Calculated properties

Compound	Symmetry	Theory	Result
TlSn5Br12	C2/m	r2SCAN+rVV10	resistivity times mean free path along worst axis 887 ×10⁻¹⁶ Ω m²; spin polarisation of current -97 %
trigonal La₃Te₂S	P3̄m1	r2SCAN+rVV10	resistivity times mean free path along worst axis 20.7 ×10⁻¹⁶ Ω m²
orthorhombic strontium copper silicide SrCu₂Si	Cmcm	r2SCAN meta-GGA	resistivity times mean free path along worst axis 15.1 ×10⁻¹⁶ Ω m²
tetragonal CaLa₆Y intermetallic	P4/mmm	r2SCAN meta-GGA	resistivity times mean free path along worst axis 54.9 ×10⁻¹⁶ Ω m²
Y2AgZn7	P-4m2	r2SCAN meta-GGA	resistivity times mean free path along worst axis 13.2 ×10⁻¹⁶ Ω m²
orthorhombic La₃Ni₂Cu₃ intermetallic	Cmcm	r2SCAN meta-GGA	resistivity times mean free path along worst axis 32.7 ×10⁻¹⁶ Ω m²
tetragonal yttrium magnesium sulfide Y₄MgS₅	I4/m	r2SCAN meta-GGA	resistivity times mean free path along worst axis 24.8 ×10⁻¹⁶ Ω m²
hexagonal Ti₄SiC₂Sb	P6̄m2	r2SCAN meta-GGA	resistivity times mean free path along worst axis 20.0 ×10⁻¹⁶ Ω m²
orthorhombic lanthanum platinum oxide La₃PtO₇	Cmcm	r2SCAN meta-GGA	resistivity times mean free path along worst axis 110 ×10⁻¹⁶ Ω m²; spin polarisation of current -100 %
monoclinic CoPt₂ intermetallic	Cm	r2SCAN meta-GGA	resistivity times mean free path along worst axis 18.0 ×10⁻¹⁶ Ω m²; spin polarisation of current 45 %
CaMg4Au5	P4/mmm	r2SCAN meta-GGA	resistivity times mean free path along worst axis 15.3 ×10⁻¹⁶ Ω m²
orthorhombic barium indium germanide BaIn₂Ge	Cmcm	r2SCAN meta-GGA	resistivity times mean free path along worst axis 110 ×10⁻¹⁶ Ω m²
Pd4Pt4Bi	I4/mmm	r2SCAN meta-GGA	resistivity times mean free path along worst axis 10.6 ×10⁻¹⁶ Ω m²
ScNi4P3	P4/mmm	r2SCAN meta-GGA	resistivity times mean free path along worst axis 11.0 ×10⁻¹⁶ Ω m²
monoclinic Sc₆SbAs₃S₂	C2/m	r2SCAN meta-GGA	resistivity times mean free path along worst axis 22.2 ×10⁻¹⁶ Ω m²
tetragonal Fe₂CoIr₉ intermetallic	P4/mmm	r2SCAN meta-GGA	resistivity times mean free path along worst axis 11.7 ×10⁻¹⁶ Ω m²
V2FePd5	Pbam	r2SCAN meta-GGA	resistivity times mean free path along worst axis 26.1 ×10⁻¹⁶ Ω m²; spin polarisation of current -35 %
tetragonal Sc₅IrAu₄ intermetallic	P4/mmm	r2SCAN meta-GGA	resistivity times mean free path along worst axis 14.2 ×10⁻¹⁶ Ω m²
tetragonal BaFeSn₃ intermetallic	I4mm	r2SCAN meta-GGA	resistivity times mean free path along worst axis 96.7 ×10⁻¹⁶ Ω m²
monoclinic manganese rhodium iridium sulfide MnRh₂IrS₈	P2/m	r2SCAN meta-GGA	resistivity times mean free path along worst axis 49.6 ×10⁻¹⁶ Ω m²
monoclinic Sc₂Pt₄Ga₃ intermetallic	C2/m	r2SCAN meta-GGA	resistivity times mean free path along worst axis 31.4 ×10⁻¹⁶ Ω m²
tetragonal Sr₂Ru₅Ga₉ intermetallic	I4/mmm	r2SCAN meta-GGA	resistivity times mean free path along worst axis 33.5 ×10⁻¹⁶ Ω m²
rhombohedral Ag₃TeS	R3̄	r2SCAN meta-GGA	resistivity times mean free path along worst axis 41.4 ×10⁻¹⁶ Ω m²
monoclinic platinum silicide Pt₃Si₄	C2/m	r2SCAN meta-GGA	resistivity times mean free path along worst axis 17.5 ×10⁻¹⁶ Ω m²
tetragonal Mg₅CuZn₄ intermetallic	P4/mmm	r2SCAN meta-GGA	resistivity times mean free path along worst axis 10.2 ×10⁻¹⁶ Ω m²
tetragonal Ni₁₂Zn₃Ga intermetallic	P4/mmm	r2SCAN meta-GGA	resistivity times mean free path along worst axis 12.7 ×10⁻¹⁶ Ω m²; spin polarisation of current 22 %
monoclinic PtAg₄Au intermetallic	C2/m	r2SCAN meta-GGA	resistivity times mean free path along worst axis 14.3 ×10⁻¹⁶ Ω m²
Cr₂GeC MAX phase	P6₃/mmc	r2SCAN meta-GGA	resistivity times mean free path along worst axis 20.9 ×10⁻¹⁶ Ω m²
orthorhombic La₆Zn₅Bi intermetallic	Cmmm	r2SCAN meta-GGA	resistivity times mean free path along worst axis 36.4 ×10⁻¹⁶ Ω m²
HfPd3In2	Cmmm	r2SCAN meta-GGA	resistivity times mean free path along worst axis 38.1 ×10⁻¹⁶ Ω m²
Ti4Ga5Al	P4/m	r2SCAN meta-GGA	resistivity times mean free path along worst axis 17.6 ×10⁻¹⁶ Ω m²
orthorhombic Sc₂Ni₄Ga₃ intermetallic	Cmce	r2SCAN meta-GGA	resistivity times mean free path along worst axis 17.5 ×10⁻¹⁶ Ω m²